First-principles data

Crystal, Space group, Case, Functional, Result
LaCoNi2Ga4, R-3m, -, r²SCAN, ⟨V_Bader⟩(La) 23.8 Å^3; ⟨V_Bader⟩(Co) 11.9 Å^3; ⟨V_Bader⟩(Ni) 14.8 Å^3; ⟨V_Bader⟩(Ga) 15.8 Å^3
K2BaTa2O7, I4/mmm, at 300 K, r²SCAN, phononic part of the thermal conductivity for heat flow along the crystallographic a axis 7.5 W/m-K; lattice contribution to the b-axis thermal conductivity 7.5 W/m-K; lattice thermal conductivity along [001] 2.8 W/m-K
TaVNi6, Cmmm, "+3% uniaxial strain along [100], other dimensions held", LDA, density of states N(E) averaged over approximately EF ± 0.2 eV 0.577 states/eV per atom
SrPtCuGe2, I-4m2, -, r²SCAN, cell volume per atom 19.3 Å3/atom